DFT results

compound & space group & method & ΔH$_{mix}$ relative to CaAuP (P63/mmc) and CaAgP (P63/mmc) [meV/atom] \\
\hline
AuAgCa$_{2}$P$_{2}$ & C2/m & HSE06 & 3.981 \\